Simulation summary

| Formula | Symmetry | Method | Remark | Magnetic moment per formula unit [μB] |
|---|---|---|---|---|
| 6H-PuAl₃ | - | r2SCAN | - | 0.00 |
| Li₄VReO₆ | No. 15 | r2SCAN | another spin order may be lower | 4.00 |
| Ag₁₆CdZn₇Si₈Se₃₂ | No. 82 | r2SCANh | - | 0.00 |
| Fe6Co6NiPt | Amm2 | r2SCAN | another spin order may be lower | 28.91 |
| HfVO4 | C2/m | mBEEF | - | 1.00 |
| CsCaUI₆ | No. 163 | r2SCAN+U | - | 3.00 |
| CaCdClF₃ | No. 129 | r2SCAN+rVV10 | - | 0.00 |
| EuSb₂O₄I | No. 123 | PBEsol | other calculations of this phase find no net moment | 6.01 |
| CuTi35N36 | P4/mmm | r2SCAN | - | 0.00 |
| Mg₃Ta₄O₁₂F₂ | No. 166 | r2SCAN | - | 0.00 |
| Ti₂Cu₃ | No. 139 | v2-sregTM | other calculations of this phase find no net moment | 1.09 |
| ZrTiNb | No. 12 | r2SCAN | - | 0.00 |